DFT results

## TaMoIr2Si2 (space group Pmc21)
SevenNet-l3i5 (machine-learned potential) results
unit cell volume (Z = 2): 176.7 Å³

## monoclinic InGaAlSb3 (space group No. 8)
mBEEF results
volume of the conventional unit cell (12 atoms): 372.3 Å³
volume per atom: 31.02 Å³

## KFe2Se2 (space group I4/mmm)
DFT-PBEsol results
volume of the unit cell: 187.8 Å³
number of atoms in the cell: 10

## monoclinic CdZn5S6 (space group No. 8)
DFT-PBE results
unit cell volume: 506.6 Å³
number of atoms in the cell: 24
volume per atom: 21.11 Å³

## tetragonal HfV2Al4 (space group No. 139)
DFT-PBEsol results
unit cell volume (14 atoms): 215.3 Å³
volume per atom: 15.38 Å³

## tetragonal Ni12Sn3Te2 (space group No. 107)
DFT-r2SCAN results
cell volume V (34 atoms): 471.9 Å³
volume per atom: 13.88 Å³

## half-Heusler YNiBi (space group No. 216)
DFT-PBE results
cell volume (12 atoms): 274.0 Å³
volume per atom: 22.84 Å³

## tetragonal Hg2Cd2O3S (space group No. 123)
MACE-MPA-0 (machine-learned potential) results
unit cell volume: 131.6 Å³
number of atoms in the cell: 8
volume per atom: 16.45 Å³

## Ni2TiO4 (space group Fd-3m)
DFT-r2SCAN results
volume of the unit cell (56 atoms): 575.7 Å³

## La2MnO2 (space group I4/mmm)
DFT-PBEsol results
remark: not the ground state
unit cell volume: 218.4 Å³
number of formula units Z: 2

## tetragonal ZrMoO4 (space group No. 141)
DFT-HSE06 results
unit-cell volume (Z = 4): 248.0 Å³

## monoclinic HI3O8 (space group No. 14)
r2SCAN+D4 results
conventional cell volume: 651.4 Å³
number of formula units Z: 4
volume per atom: 13.57 Å³

## AgScTeS (space group I212121)
PET-OMat-S+D3(BJ) (machine-learned potential) results
unit-cell volume: 442.3 Å³
number of atoms in the cell: 16
volume per atom: 27.64 Å³

## B2 TiFe
DFT-PBEsol results
unit cell volume: 24.95 Å³
number of formula units Z: 1

## tetragonal SnSiO4 (space group No. 141)
PET-MAD-S 1.6 (machine-learned potential) results
unit cell volume: 254.6 Å³
number of atoms in the cell: 24

## orthorhombic zinc silicate (Zn2SiO4) (space group No. 55)
rigid-ion Morse (force field) results
volume of the conventional unit cell: 128.4 Å³
number of atoms in the cell: 14

## CdI2-type SiS2 (space group P-3m1)
PET-OMAD-S+D3(BJ) (machine-learned potential) results
volume of the unit cell: 50.29 Å³
number of formula units Z: 1

## hexagonal trititanium aluminide (Ti3Al) (space group No. 194)
SevenNet-l3i5 (machine-learned potential) results
conventional cell volume: 133.4 Å³
number of formula units Z: 2
volume per atom: 16.67 Å³

## tetragonal Rb2CdSnBr6 (space group No. 123)
DFT-PBE results
unit cell volume (10 atoms): 376.5 Å³

## IrPd3 (space group Pm-3m)
MACE-MPA-0 (machine-learned potential) results
volume of the unit cell (4 atoms): 59.79 Å³
volume per atom: 14.95 Å³

## trigonal AlGeTe3 (space group No. 162)
r2SCAN+D3(BJ) results
unit cell volume: 297.9 Å³
number of formula units Z: 2
volume per atom: 29.79 Å³

## orthorhombic FrGdCdTe3 (space group No. 63)
r2SCAN+rVV10 results
unit cell volume: 915.4 Å³
number of atoms in the cell: 24

## orthorhombic ReGa3 (space group No. 62)
DFT-r2SCAN results
unit cell volume (Z = 4): 257.9 Å³

## Zr3HfN4 (space group Pmm2)
SevenNet-0 (machine-learned potential) results
unit-cell volume (8 atoms): 97.11 Å³
volume per atom: 12.14 Å³

## tetragonal Cu3AsS4 (space group No. 121)
DFT-HSE06 results
unit cell volume: 295.4 Å³
number of formula units Z: 2

## W2Mo5N7 (space group P-6m2)
DFT-PBE results
unit cell volume: 143.6 Å³
number of atoms in the cell: 14
volume per atom: 10.26 Å³

## orthorhombic cadmium aluminate (CdAl2O4) (space group No. 74)
HSE03 results
conventional cell volume: 294.9 Å³
number of atoms in the cell: 28

## cinnabar (mercury sulfide)
HSE06+D3(BJ) results
unit cell volume: 137.7 Å³
number of atoms in the cell: 6

## tetragonal CsNiAuF6 (space group No. 119)
r2SCAN+U results
unit cell volume: 326.5 Å³
number of atoms in the cell: 18

## monoclinic Cu2Ni4Pd (space group No. 8)
DFT-r2SCAN results
cell volume V (Z = 2): 160.8 Å³

## tetragonal rubidium indium diselenide (RbInSe2) (space group No. 140)
r2SCAN+rVV10 results
cell volume V: 477.0 Å³
number of formula units Z: 4

## B4NP3 (space group Pmm2)
PET-MAD-S 1.6+D3(BJ) (machine-learned potential) results
volume of the conventional unit cell (8 atoms): 80.60 Å³